DFT results

- silver nickel vanadium sulfide AgNi2VS4 (P-42m, no. 111), +1% biaxial strain parallel to (001): PBEsol+DMFT electronic heat capacity coefficient γ 64.376 mJ/(mol K²)